crystal & symmetry & functional & remark & result \\
\hline
ZrTi5Ga2O2 & #38 & r²SCAN & - & formation energy from the elements -1.46 eV per atom \\
Ti2Ir6B & #225 & PET-OMat-S (machine-learned potential) & - & vL (polycrystal) 5.286 km/s; transverse elastic wave velocity in the polycrystal 2.925 km/s; Debye characteristic temperature from elastic data 402.9 K \\
HfAuSn & #216 & PET-OMat-S (machine-learned potential) & - & mean atomic volume 23.0 Å3/atom \\
melt-quenched amorphous silicon-arsenic-selenium (31 at.% Si, 24 at.% As and 45 at.% Se) & - & r²SCAN+rVV10 & a learned potential made the glass & density d 3.58 g cm⁻³ \\
zircon-type yttrium chromate(V) & - & vdW-DF2 & - & μ_spin(Cr) 0.76 μ_B \\
SrHF (strontium hydride fluoride) & #129 & r²SCAN shifted to the HSE06 gap & - & E_onset (direct absorption, α = 1/μm) 4.91 eV; calculated energy difference ΔE (absorption onset minus band gap) 0.92 eV; E_onset (direct absorption, α = 10/μm) 5.30 eV; direct contribution to the absorption coefficient at 589 nm 0.00 per μm; limiting efficiency of a 0.5-micrometre-thick solar cell based on the direct absorption spectrum 0.0 % \\
Y5O4(SeO3)2Cl3 & #12 & r²SCAN+SOC & - & hole-band spin splitting 0.00 meV; VB spin-splitting coefficient α 0.00 eV Å; conduction-band spin splitting 0.00 meV; coefficient α of the linear-in-k spin splitting in the conduction band 0.00 eV Å \\
PdPtCuZn & #216 & r²SCAN & - & colour parameter L* 81; a* coordinate in CIELAB color space -1; CIELAB b* 5; C* value in CIELAB color space 6 \\
AgCuBr6 & P-1 & r²SCAN+rVV10 & - & in-plane effective electron mass m*e,∥ 1.0 m_0; electron effective mass mn* (density of states) 4.4 m_0; conduction band effective density of states Nc at 300 K 2.3e+20 cm⁻³; separation between the lowest conduction band and the next one of the same spin 0.34 eV; hole effective mass mp* 1.3 m_0; effective hole mass in the layer plane 0.96 m_0 \\
VRh4Zn2Ga & #123 & r²SCAN & - & bulk resistivity times mean free path along the axis where the product is largest 25.8 ×10⁻¹⁶ Ω m² \\
Au2SbAsTe2 & #4 & AMSET without the carriers' screening of phonons (r²SCAN's bands fitted to HSE06's, with spin-orbit coupling) & - & AMSET carrier mobility at an n-type doping level of 10¹⁹ cm⁻³ and T = 600 K 321 cm² V⁻¹ s⁻¹ \\
CaPtFeSi2 & I-4m2 & r²SCAN & - & softest optical mode frequency at q = 0 (negative if unstable) 167.8 cm^-1 \\